DFT-r2SCAN run on In₄IrY₅ (P4/mmm), Ir-193 Moessbauer spectrometry finished: δIS (Ir, rel. to Ir metal) = 1.64 mm/s
DFT-r2SCAN run on IrNiZr (P6₃/mmc), Ir-193 Moessbauer spectrometry finished: δIS (Ir, rel. to Ir metal) = 1.10 mm/s